When Al2CuPtRu2 [No. 5] is calculated with AM05, the unit cell volume (12 atoms) is 161.6 Å³.
We ran MACE-MPA-0 (machine-learned potential) on ZnTe [F-43m] and found that its unit cell volume is 238.9 Å³ and its number of atoms in the cell is 8.
When In2IBr [No. 38] is calculated with r2SCAN+rVV10, the unit cell volume is 269.5 Å³ and the number of formula units Z is 2.
When Nb2NiO6 [No. 136] is calculated with r2SCAN+U+rVV10, the unit cell volume is 202.1 Å³ and the number of atoms in the cell is 18.
We ran DFT-r2SCAN on GaCo5Mn4 [No. 166] and found that its unit cell volume (hexagonal axes) is 350.7 Å³ and its number of atoms in the cell is 30.
When HfO2 [Pca21] is calculated with PET-OMAD-S+D3(BJ) (machine-learned potential), the unit cell volume (Z = 4) is 129.0 Å³.
We ran PET-OMat-S (machine-learned potential) on CdAl2Se4 [Fd-3m] and found that its unit cell volume (Z = 8) is 1319 Å³ and its volume per atom is 23.56 Å³.
We ran DFT-r2SCAN on Ag4Ca3Ge4 [No. 71] and found that its unit cell volume (Z = 2) is 460.9 Å³.
We ran DFT-r2SCAN on TiRb2Cl2F4 [No. 12] and found that its unit cell volume (18 atoms) is 381.2 Å³.
We ran DFT (LDA) on B3 ZnO and found that its unit cell volume is 92.01 Å³ and its number of formula units Z is 4.
We ran DFT-r2SCAN on MoCsTeO6 [No. 5] and found that its unit cell volume (36 atoms) is 586.4 Å³.
When In4PAsSb2 [No. 42] is calculated with DFT (LDA), the unit cell volume is 952.8 Å³ and the number of formula units Z is 4.
We ran DFT-r2SCAN on RhZr5 [No. 63] and found that its unit cell volume (Z = 4) is 522.0 Å³ and its volume per atom is 21.75 Å³.
We ran DFT-PBEsol on InAlAsSb [No. 25] and found that its unit cell volume (4 atoms) is 114.0 Å³ and its volume per atom is 28.50 Å³.
When WSe2 [No. 166] is calculated with optB88-vdW, the unit cell volume (hexagonal axes, 9 atoms) is 191.6 Å³.
When Ga2In4As3Sb3 [No. 38] is calculated with DFT-PBEsol, the unit cell volume (Z = 2) is 574.5 Å³ and the volume per atom is 23.94 Å³.